First-principles data

crystal	space group	functional	result
Na$_2$AgP$_2$O$_7$	C2/c, No. 15	DFT-r2SCAN	mean on site force constant (Na) 55 N/m; mean on site force constant (Ag) 205 N/m; mean on site force constant (P) 975 N/m; mean on site force constant (O) 344 N/m
K4EuP2S8	Ibam	r2SCAN+rVV10	mean on site force constant (K) 27 N/m; mean on site force constant (Eu) 70 N/m; mean on site force constant (P) 382 N/m; mean on site force constant (S) 135 N/m
TiNF	Pmmn, No. 59	r2SCAN+rVV10	mean on site force constant (Ti) 282 N/m; mean on site force constant (N) 279 N/m; mean on site force constant (F) 113 N/m
orthorhombic ZnAs	-	DFT-r2SCAN	mean on site force constant (Zn) 79 N/m; mean on site force constant (As) 149 N/m
SbSe	P$\bar{3}$m1, No. 164	r2SCAN+rVV10	mean on site force constant (Sb) 86 N/m; mean on site force constant (Se) 65 N/m
SrNb$_2$O$_4$	Pbcm, No. 57	DFT-r2SCAN	mean on site force constant (Sr) 134 N/m; mean on site force constant (Nb) 517 N/m; mean on site force constant (O) 209 N/m
Ga$_3$PSe$_3$	Pmn2$_1$, No. 31	DFT-r2SCAN	mean on site force constant (Ga) 160 N/m; mean on site force constant (P) 202 N/m; mean on site force constant (Se) 130 N/m
SrNb$_8$O$_{14}$	Pbam, No. 55	DFT-r2SCAN	mean on site force constant (Sr) 54 N/m; mean on site force constant (Nb) 388 N/m; mean on site force constant (O) 195 N/m
TbRh2Ge2	I4/mmm	DFT-r2SCAN	mean on site force constant (Tb) 77 N/m; mean on site force constant (Rh) 199 N/m; mean on site force constant (Ge) 183 N/m
TlCuAsO$_4$	C2/c, No. 15	DFT-r2SCAN	mean on site force constant (Tl) 38 N/m; mean on site force constant (Cu) 236 N/m; mean on site force constant (As) 734 N/m; mean on site force constant (O) 251 N/m
YMg$_2$Cu$_9$	P6$_3$/mmc, No. 194	DFT-r2SCAN	mean on site force constant (Y) 91 N/m; mean on site force constant (Mg) 64 N/m; mean on site force constant (Cu) 110 N/m
Na$_2$PdP$_2$O$_7$	C2/c, No. 15	DFT-r2SCAN	mean on site force constant (Na) 57 N/m; mean on site force constant (Pd) 338 N/m; mean on site force constant (P) 999 N/m; mean on site force constant (O) 363 N/m
ZrTiAs	I4/mmm	DFT-r2SCAN	mean on site force constant (Zr) 165 N/m; mean on site force constant (Ti) 176 N/m; mean on site force constant (As) 182 N/m
Ru$_2$B$_3$	P6$_3$/mmc, No. 194	DFT-r2SCAN	mean on site force constant (Ru) 421 N/m; mean on site force constant (B) 232 N/m
Ba$_3$Hf$_2$O$_7$	I4/mmm, No. 139	DFT-r2SCAN	mean on site force constant (Ba) 101 N/m; mean on site force constant (Hf) 364 N/m; mean on site force constant (O) 154 N/m
CCTO (CaCu$_3$Ti$_4$O$_{12}$)	-	DFT-r2SCAN	mean on site force constant (Ca) 98 N/m; mean on site force constant (Cu) 202 N/m; mean on site force constant (Ti) 276 N/m; mean on site force constant (O) 197 N/m
BaRuIrO$_6$	P312, No. 149	DFT-r2SCAN	mean on site force constant (Ba) 70 N/m; mean on site force constant (Ru) 557 N/m; mean on site force constant (Ir) 671 N/m; mean on site force constant (O) 205 N/m
Fe(IO3)3	P63	DFT-r2SCAN	mean on site force constant (Fe) 225 N/m; mean on site force constant (I) 578 N/m; mean on site force constant (O) 216 N/m
Dy(SeO$_3$)Cl	Pnma, No. 62	DFT-r2SCAN	mean on site force constant (Dy) 219 N/m; mean on site force constant (Se) 548 N/m; mean on site force constant (Cl) 55 N/m; mean on site force constant (O) 240 N/m
VCl5	P-1	r2SCAN+rVV10	mean on site force constant (V) 258 N/m; mean on site force constant (Cl) 98 N/m
C6O3N6	P63/m	r2SCAN+rVV10	mean on site force constant (C) 726 N/m; mean on site force constant (O) 444 N/m; mean on site force constant (N) 814 N/m
BaCo$_3$O$_6$	C2/m, No. 12	r2SCAN+U	mean on site force constant (Ba) 86 N/m; mean on site force constant (Co) 520 N/m; mean on site force constant (O) 250 N/m
AgPd(SO$_4$)$_2$	C2/m, No. 12	DFT-r2SCAN	mean on site force constant (Ag) 54 N/m; mean on site force constant (Pd) 334 N/m; mean on site force constant (S) 1090 N/m; mean on site force constant (O) 336 N/m
SrSn(PO$_4$)$_2$	C2/c, No. 15	DFT-r2SCAN	mean on site force constant (Sr) 91 N/m; mean on site force constant (Sn) 461 N/m; mean on site force constant (P) 1023 N/m; mean on site force constant (O) 353 N/m
NiRuF$_6$	R$\bar{3}$, No. 148	r2SCAN+U	mean on site force constant (Ni) 218 N/m; mean on site force constant (Ru) 691 N/m; mean on site force constant (F) 148 N/m
Hg$_2$CdTe$_2$Se	Cmc2$_1$, No. 36	r2SCAN+rVV10	mean on site force constant (Hg) 63 N/m; mean on site force constant (Cd) 79 N/m; mean on site force constant (Te) 104 N/m; mean on site force constant (Se) 108 N/m
B2 CoGa	-	DFT-r2SCAN	mean on site force constant (Co) 145 N/m; mean on site force constant (Ga) 162 N/m
HfFeIrGa	F$\bar{4}$3m, No. 216	DFT-r2SCAN	mean on site force constant (Hf) 258 N/m; mean on site force constant (Fe) 143 N/m; mean on site force constant (Ir) 228 N/m; mean on site force constant (Ga) 127 N/m
Heusler Co$_2$FeGe	Fm$\bar{3}$m, No. 225	DFT-r2SCAN	mean on site force constant (Co) 169 N/m; mean on site force constant (Fe) 170 N/m; mean on site force constant (Ge) 170 N/m
Mn$_2$FeNbO$_6$	R3, No. 146	r2SCAN+U	mean on site force constant (Mn) 138 N/m; mean on site force constant (Fe) 225 N/m; mean on site force constant (Nb) 448 N/m; mean on site force constant (O) 184 N/m
BaTe$_2$O$_6$	Cmcm, No. 63	DFT-r2SCAN	mean on site force constant (Ba) 52 N/m; mean on site force constant (Te) 559 N/m; mean on site force constant (O) 212 N/m
ZnSnAs$_2$	R3m, No. 160	r2SCAN+rVV10	mean on site force constant (Zn) 103 N/m; mean on site force constant (Sn) 162 N/m; mean on site force constant (As) 148 N/m